With r2SCAN+U, we obtain for MnSnTeO$_6$ (space group P321) (at 600 kelvin) a frequency below which phonons contribute 50% of κ$_L$ of 57 cm^-1 and a frequency below which phonons contribute 90% of κ$_L$ of 120 cm^-1. With r2SCAN meta-GGA, we obtain for YWN3 (space group Cmcm) (at 600 K) a frequency below which phonons contribute 50% of κ$_L$ of 79 cm^-1 and a frequency below which phonons contribute 90% of κ$_L$ of 249 cm^-1. Calculations on MoO$_3$ (space group Pna2$_1$) (at 300 kelvin) with r2SCAN meta-GGA yield a frequency below which phonons contribute 50% of κ$_L$ of 101 cm^-1 and a frequency below which phonons contribute 90% of κ$_L$ of 601 cm^-1. With r2SCAN meta-GGA, we obtain for Tb$_2$OSeF$_2$ (space group P6$_3$/m) (at 300 kelvin) a frequency below which phonons contribute 50% of κ$_L$ of 49 cm^-1 and a frequency below which phonons contribute 90% of κ$_L$ of 137 cm^-1. With r2SCAN meta-GGA, we obtain for BaAl2P2 (space group P21/c) (at 300 K) a frequency below which phonons contribute 50% of κ$_L$ of 37 cm^-1 and a frequency below which phonons contribute 90% of κ$_L$ of 142 cm^-1. Calculations on Hg$_2$GeSiAs$_4$ (space group I$\bar{4}$) (at 600 kelvin) with r2SCAN+rVV10 yield a frequency below which phonons contribute 50% of κ$_L$ of 39 cm^-1 and a frequency below which phonons contribute 90% of κ$_L$ of 110 cm^-1. Calculations on Ba3MgPtO6 (space group R-3c) (at 300 K) with r2SCAN meta-GGA yield a frequency below which phonons contribute 50% of κ$_L$ of 55 cm^-1 and a frequency below which phonons contribute 90% of κ$_L$ of 161 cm^-1. With r2SCAN meta-GGA, we obtain for LaAuO$_3$ (space group Pbcm) (at 300 kelvin) a frequency below which phonons contribute 50% of κ$_L$ of 46 cm^-1 and a frequency below which phonons contribute 90% of κ$_L$ of 119 cm^-1. Calculations on CuU$_3$O$_{10}$ (space group P$\bar{1}$) (at 300 kelvin) with r2SCAN meta-GGA yield a frequency below which phonons contribute 50% of κ$_L$ of 48 cm^-1 and a frequency below which phonons contribute 90% of κ$_L$ of 226 cm^-1. With r2SCAN+rVV10, we obtain for SrCaMgSbP (space group Cmc2$_1$) (at 300 kelvin) a frequency below which phonons contribute 50% of κ$_L$ of 44 cm^-1 and a frequency below which phonons contribute 90% of κ$_L$ of 114 cm^-1. Calculations on Sr$_2$ZnCoO$_2$Se$_2$ (space group P3m1) (at 600 kelvin) with r2SCAN meta-GGA yield a frequency below which phonons contribute 50% of κ$_L$ of 62 cm^-1 and a frequency below which phonons contribute 90% of κ$_L$ of 137 cm^-1. Calculations on NiMnSc2O6 (space group P21/c) (at 300 K) with r2SCAN+U yield a frequency below which phonons contribute 50% of κ$_L$ of 80 cm^-1 and a frequency below which phonons contribute 90% of κ$_L$ of 289 cm^-1.